Sr2Pt4Ga3Bi (space group P-4m2)
functional: r2SCAN meta-GGA
unscreened intraband plasma energy: 4.23 eV
lowest of the three principal unscreened plasma energies: 2.31 eV
energy of the lowest plasmon mode: 12.42 eV
−ε′/ε″ (633 nm): 0.67
percentage of solar radiation absorbed by an opaque slab: 35 %
T_lum (film thickness 10 nm): 33 %

Sc3Te2S2 (space group C2/m)
functional: r2SCAN meta-GGA
unscreened intraband plasma energy: 2.77 eV
lowest of the three principal unscreened plasma energies: 2.16 eV
energy of the lowest plasmon mode: 1.10 eV
width of the transparency window above the plasmon: 0.07 eV
percentage of solar radiation absorbed by an opaque slab: 67 %
T_lum (film thickness 10 nm): 48 %